Q: What does r2SCAN give for monoclinic K2N2O5 (P2_1/m, #11)?
A: The unit cell volume is 301.7 Å³ and the number of atoms in the cell is 18.

Q: What does r2SCAN give for Mg5Pd (P4/mmm)?
A: The unit cell volume (Z = 1) is 120.4 Å³ and the volume per atom is 20.06 Å³.

Q: What does PBEsol give for cubic hafnium zirconium oxide (HfZr3O) (Pm-3m, #221)?
A: The unit cell volume (5 atoms) is 90.26 Å³.

Q: What does HSE06 give for monoclinic Mg2O8Te3 (C2/c, #15)?
A: The unit cell volume is 767.0 Å³ and the number of atoms in the cell is 52.

Task: estimate the SevenNet-l3i5 (machine-learned potential) result for tetragonal lanthanum yttrium aluminum oxide (LaYAl2O6) (P4/mmm, #123).
Answer: unit cell volume (10 atoms) 106.9 Å³

Task: estimate the HSEsol result for rhombohedral CuGePTe (R3m, #160).
Answer: unit cell volume (hexagonal axes) 268.6 Å³ and number of formula units Z 3

Q: What does optB88-vdW give for orthorhombic molybdenum telluride (MoTe2) (Pnnm, #58)?
A: The unit cell volume (6 atoms) is 150.9 Å³.

Task: estimate the SCAN result for perovskite F3KMg.
Answer: unit cell volume 61.95 Å³ and number of atoms in the cell 5

Task: estimate the CHGNet 0.3.0 (machine-learned potential) result for tetragonal Mn2O3S3Y2 (P-4m2, #115).
Answer: unit cell volume 172.9 Å³, number of atoms in the cell 10 and volume per atom 17.29 Å³

Task: estimate the MACE-MPA-0 (machine-learned potential) result for rhombohedral Mg2SSe3Zn2 (R3m, #160).
Answer: unit cell volume (hexagonal axes, 24 atoms) 588.8 Å³ and volume per atom 24.54 Å³

Task: estimate the r2SCAN result for monoclinic GeSc4Se3 (P2/c, #13).
Answer: unit cell volume 330.1 Å³, number of formula units Z 2 and volume per atom 20.63 Å³

Task: estimate the PBEsol result for L11 CuPt (R-3m, #166).
Answer: unit cell volume (hexagonal axes) 80.39 Å³, number of formula units Z 3 and volume per atom 13.40 Å³